Calculated properties

Compound & Space group & Case & Method & Remark & Calculated bandgap energy [eV] & experimental value \\
\hline
MnAu$_4$ & I4/m, tetragonal & - & PBEsol+SOC & - & 0.00 & - \\
Ba$_2$PtO$_3$ & Immm, orthorhombic & - & HSE06 & - & 1.69 & - \\
Ce2HfO6 & P-3m1 & -1% uniaxial strain along [0001] & r2SCAN & - & 1.89 & - \\
Rb$_2$InVBr$_6$ & I4/m, tetragonal & - & r2SCAN+U+rVV10 & - & 0.00 & - \\
Al$_2$PSb & Pmc2$_1$, orthorhombic & ε$_{biax}$ = -1% in the (001) plane & PBEsol & - & 0.76 & - \\
BeCN2 & I-42d & (110) surface, 8.1 Å film & HSE06 & - & 5.95 & - \\
BaCuTeF & P4/nmm & on the r2SCAN structure & r2SCANh & - & 1.87 & band gap 2.3 eV (P4/nmm, 298 K, bulk) \\
Ag$_2$O & R-3m, rhombohedral & - & SOGGA11 & - & 0.00 & Ag2O (Pn-3m): band gap 1.2 eV (300 K) \\
Ba3Lu2O6 & I4/mmm & - & an optimally tuned hybrid with spin-orbit coupling & - & 4.65 & - \\
Ti$_3$RuZn$_2$ & P4/mmm, tetragonal & uniaxial strain ε = +1% along [001] & r2SCAN & - & 0.00 & - \\
Zr$_4$PSe$_5$ & C2/m, monoclinic & - & r2SCAN & - & 0.00 & - \\
V$_2$MoGe$_2$ & P4/mbm, tetragonal & - & r2SCAN+SOC & - & 0.00 & - \\
TmSm2Tl3Se6 & C2/m, monoclinic & - & HSE06 & 4f levels left out & 1.68 & - \\
TcOF$_3$ & P2$_1$2$_1$2$_1$, orthorhombic & - & HSE06 & - & 1.53 & - \\
Sc2GeO5 & C2/c & - & HSE06 & - & 6.11 & - \\
Al$_8$Te$_3$Se & Amm2, orthorhombic & - & HSE06 & - & 0.00 & - \\
FrHg5Cl11 & C2/m & - & r2SCAN+rVV10 & - & 3.04 & - \\
RbPaF$_6$ & Cmme, orthorhombic & - & PBE0 & - & 7.30 & - \\
(0001) Mg$_2$ScPd$_2$ surface & P-3m1, trigonal & 11.0-Å-thick slab & r2SCAN & - & 0.00 & - \\
CsCu$_2$PdCl$_8$ & C2/m, monoclinic & - & HSE06 & - & 0.51 & - \\
CaAl$_2$Cl$_8$ & I4$_1$/acd, tetragonal & - & HSE06 & - & 6.93 & - \\
CaAsH & P2$_1$/m, monoclinic & - & HSE06 & - & 1.04 & - \\
Sr$_3$WO$_6$ & R-3, rhombohedral & - & r2SCANh & - & 4.55 & - \\
BiAsTe & Pnma, orthorhombic & constrained to the BiAsSe lattice & HSE06 & - & 0.00 & - \\
Fe$_4$Si$_3$Ge$_3$ & C222, orthorhombic & - & PBEsol & - & 0.15 & - \\
Ru(CO)$_3$(BF$_4$)$_2$·3H$_2$O & R-3, rhombohedral & - & HSE06 & - & 6.19 & - \\
YTiIr$_2$Al & I-4m2, tetragonal & - & AM05 & - & 0.00 & - \\
rock salt EuSe & - & - & HSE06 & - & 0.56 & optical gap 1.78 eV (298 K, optical absorption threshold) \\
(010) Mg$_3$Zn$_3$S$_5$Se surface & Cm, monoclinic & 17.7-Å-thick slab & r2SCAN & - & 3.20 & - \\
MnW7(P2O7)8 & P-1 & - & HSE06 & - & 0.95 & - \\
Rh$_5$Sb & Cmmm, orthorhombic & - & HSE06 & - & 0.00 & - \\
KNb3O8 & P21/m & start: r²SCAN & GW (G0W0 from r2SCAN) & - & 5.48 & KNb3O8 (Cmcm): optical gap 3.06 eV (solid-state synthesis, photocatalyst powder) \\